Computed values

magnesium platinum nickel silicide (Mg8Pt3Ni3Si2) in R32 was studied in DFT (PBE), where its conventional cell volume (hexagonal axes) equals 737.3 Å³ and its number of atoms in the cell equals 48. strontium palladium oxide (Sr2PdO3) in Immm was studied in DFT (PBEsol), where its unit-cell volume (12 atoms) equals 177.4 Å³. Lu2SbTe in P4/mmm was studied in DFT (LDA), where its cell volume V (Z = 1) equals 102.9 Å³. RbReO2F4 in P-42_1m was studied in r²SCAN+rVV10, where its unit cell volume equals 307.5 Å³ and its number of formula units Z equals 2.